{"compound": "RuCuNb2", "space_group": "P4/mmm", "method": "PBEsol", "volume of the conventional unit cell (4 atoms) [Å³]": 60.54, "volume per atom [Å³]": 15.14}
{"compound": "Li2CoCl4", "space_group": "Fd-3m", "method": "r2SCAN+U", "cell volume V (Z = 8) [Å³]": 1107}
{"compound": "Hf3Cu", "space_group": "P4/mmm", "method": "r2SCAN+rVV10", "unit-cell volume [Å³]": 76.81, "number of atoms in the cell": 4, "volume per atom [Å³]": 19.20}
{"compound": "Mo2CGe", "space_group": "R3m", "method": "SevenNet-0 (machine-learned potential)", "unit cell volume (hexagonal axes, Z = 3) [Å³]": 160.6}
{"compound": "Hf2NiAl8", "space_group": "P4/mmm, no. 123", "method": "r2SCAN", "volume of the unit cell [Å³]": 178.3, "number of formula units Z": 1}
{"compound": "In2GaBAs4", "space_group": "I-42m, no. 121", "method": "PET-OMAD-S (machine-learned potential)", "cell volume V (Z = 2) [Å³]": 361.7}
{"compound": "MgZn2", "space_group": "I41/amd, no. 141", "method": "r2SCAN", "unit-cell volume [Å³]": 390.2, "number of formula units Z": 8}
{"compound": "Ta3Ag", "space_group": "C2/m, no. 12", "method": "r2SCAN", "volume of the conventional unit cell [Å³]": 285.8, "number of atoms in the cell": 16}
{"compound": "EuF3", "space_group": "Pnma", "method": "PET-OMat-S (machine-learned potential)", "volume of the unit cell [Å³]": 218.7, "number of formula units Z": 4}
{"compound": "NaCaVO4", "space_group": "Cmcm", "method": "r2SCAN", "volume of the unit cell (Z = 4) [Å³]": 387.5}
{"compound": "PbSi4Ge5", "space_group": "I-4m2, no. 119", "method": "PET-OMat-S (machine-learned potential)", "unit-cell volume [Å³]": 477.9, "number of formula units Z": 2}
{"compound": "Fe2(PO4)Cl", "space_group": "Fddd, no. 70", "method": "r2SCAN+U", "conventional cell volume (Z = 8) [Å³]": 858.9}